| crystal | symmetry | method | electric field gradient Vzz at I [×10²¹ V/m²] | η of the EFG at I | magnitude of e²qQ/h at the I site [MHz] | highest ν_NQR(I) [MHz] | electric field gradient Vzz at Br [×10²¹ V/m²] | η of the EFG at Br |
|---|---|---|---|---|---|---|---|---|
| Rb8I3BrCl4 | R-3m | r2SCAN+rVV10 | 3.50 | 0.44 | 58.2 | 16.8 | 2.64 | 0.00 |